DFT results

| compound | symmetry | system | method | calculated energy band gap [eV] |
|---|---|---|---|---|
| ScPdF6 | P-1 | - | optB88-vdW | 0.00 |
| FrLaZnSe3 | Cmcm | - | r2SCAN+rVV10 | 2.49 |
| TiNi2Si6 | C2/m | - | mBEEF | 0.00 |
| TaIr2 | Fd-3m | in the unit cell of TaCo2 | LDA (VWN) | 0.00 |